| Formula | Symmetry | Method | Result |
|---|---|---|---|
| ScFe2RuC (scandium iron ruthenium carbide) | P4/mmm | DFT-r2SCAN | n(C 2p) per atom summed over filled states 3.5; DOS-weighted average of E − EF over occupied C 2p states -5.30 eV |
| LaZn2GaGe (lanthanum zinc gallium germanide) | P4/nmm | DFT-r2SCAN | n(Ga 4s) per atom summed over filled states 1.3; DOS-weighted average of E − EF over occupied Ga 4s states -6.61 eV; n(Ga 4p) per atom summed over filled states 2.6; DOS-weighted average of E − EF over occupied Ga 4p states -3.23 eV; n(Ge 4s) per atom summed over filled states 1.5; DOS-weighted average of E − EF over occupied Ge 4s states -9.24 eV |
| HgSn4Br8 (mercury tin bromide) | C2/m | r2SCAN+rVV10 | n(Hg 5d) per atom summed over filled states 10; mean energy of the filled mercury 5d states measured from the valence band edge -4.14 eV; n(Sn 5s) per atom summed over filled states 1.9; mean energy of the filled tin 5s states measured from the valence band edge -4.89 eV; n(Sn 5p) per atom summed over filled states 1.5; n(Br 4p) per atom summed over filled states 5.3 |
| LaScCu2Si2 | P-3m1 | DFT-r2SCAN | n(La 5d) per atom summed over filled states 2.2; DOS-weighted average of E − EF over occupied La 5d states -2.33 eV; n(La 4f) per atom summed over filled states 0.2; DOS-weighted average of E − EF over occupied La 4f states -1.76 eV; n(Sc 3d) per atom summed over filled states 1.9; DOS-weighted average of E − EF over occupied Sc 3d states -2.54 eV |
| C4O8N8Cl4 | P21/c | r2SCAN+rVV10 | n(Cl 3p) per atom summed over filled states 4.8; mean energy of the filled chlorine 3p states measured from the valence band edge -2.99 eV |
| Ba-Pd-Sn compound BaPd2Sn | Pmmn | DFT-r2SCAN | n(Ba 5p) per atom summed over filled states 6.0; DOS-weighted average of E − EF over occupied Ba 5p states -14.04 eV; n(Pd 4d) per atom summed over filled states 9.5; DOS-weighted average of E − EF over occupied Pd 4d states -3.05 eV; n(Sn 5s) per atom summed over filled states 1.5; DOS-weighted average of E − EF over occupied Sn 5s states -7.78 eV |
| BaLa2PdO5 | P4/mbm | DFT-r2SCAN | n(Ba 5p) per atom summed over filled states 5.9; mean energy of the filled barium 5p states measured from the valence band edge -11.73 eV; n(La 5d) per atom summed over filled states 1.2; mean energy of the filled lanthanum 5d states measured from the valence band edge -2.73 eV; n(La 4f) per atom summed over filled states 0.2; mean energy of the filled lanthanum 4f states measured from the valence band edge -1.77 eV |
| V2FePtN (vanadium iron platinum nitride) | P4/mmm | DFT-r2SCAN | n(N 2p) per atom summed over filled states 4.2; DOS-weighted average of E − EF over occupied N 2p states -6.43 eV |
| calcium dihydrogen diphosphate | C2/c | DFT-r2SCAN | n(H 1s) per atom summed over filled states 0.4; mean energy of the filled hydrogen 1s states measured from the valence band edge -7.17 eV; n(P 3p) per atom summed over filled states 1.1; mean energy of the filled phosphorus 3p states measured from the valence band edge -4.97 eV; n(O 2p) per atom summed over filled states 5.1; mean energy of the filled oxygen 2p states measured from the valence band edge -2.54 eV |
| NdNiGe3 (neodymium nickel germanide) | Cmmm | DFT-r2SCAN | n(Ge 4p) per atom summed over filled states 2.7; DOS-weighted average of E − EF over occupied Ge 4p states -3.42 eV |
| Sr-La-Y-Ru compound SrLaY2Ru | P4/mmm | DFT-r2SCAN | n(La 5d) per atom summed over filled states 2.4; DOS-weighted average of E − EF over occupied La 5d states -1.56 eV; n(La 4f) per atom summed over filled states 0.2; DOS-weighted average of E − EF over occupied La 4f states -1.41 eV; n(Y 4d) per atom summed over filled states 1.9; DOS-weighted average of E − EF over occupied Y 4d states -1.51 eV |
| SrCu9Si2 (strontium copper silicide) | I41/amd | DFT-r2SCAN | n(Cu 3d) per atom summed over filled states 9.8; DOS-weighted average of E − EF over occupied Cu 3d states -3.24 eV; n(Si 3p) per atom summed over filled states 3.6; DOS-weighted average of E − EF over occupied Si 3p states -4.00 eV |